Calculated properties

| crystal | space group | functional | ρ(300 K) for 8 nm × 8 nm wire [μΩ·cm] |
|---|---|---|---|
| Ni3PdZn4 | I4/mmm, #139 | DFT-PBEsol | 10.7 |
| Hf2SbO2 | I4/mmm | DFT-PBEsol | 32.8 |